Simulation summary

Ge2O3 in #148 by r2SCAN+rVV10 -> net magnetic moment 0.00 μB per atom
AlMn2SbO6 in #146 by r2SCAN+U -> density 5.35 g/cm³, energy above competing phases -12 meV/atom
alpha-tin in #227 by PBE+D3(BJ) -> energy relative to the β-tin structure 57.52 meV/atom
anti-CdCl2-type Cs2O in R-3m by DFT (r2SCAN) -> lattice constant a 4.188 Å, lattice constant c 20.29 Å, density 4.556 g/cm³, mean distance to the nearest neighbour 2.851 Å, shortest distance from Cs to its first shell of neighbours 2.851 Å, longest distance from Cs to its first shell of neighbours 2.851 Å [observed: a = 4.269 Å (anti-CdCl2 type), density = 4.65 g/cm³]
MoNb in #221 by DFT (r2SCAN) -> volume 16.7 Å³ per atom
AlInPSb in #25, (001) in-plane biaxial strain of +2%, no out-of-plane cell relaxation by revPBE+D3(BJ) -> lowest optical phonon at the zone centre (negative if imaginary) 62.04 cm⁻¹
tungstenite (tungsten disulfide) in #194, sheet, N = 3 layers by rev-vdW-DF2 -> cleavage energy 0.39 J/m²
palladium silicide (Pd2Si) in #225 by PET-OMAD-S (machine-learned potential) -> shear modulus (Hill average) 34.82 GPa, Young's modulus (Hill average) 97.93 GPa, Poisson's ratio (Hill average) 0.406, longitudinal speed of sound in a polycrystal 4.983 km/s, transverse speed of sound in a polycrystal 1.982 km/s, elastic Debye temperature 270.8 K [observed: Pd2Si (P-62m): Debye temperature = 337 K (calorimetric, low-temperature specific heat)]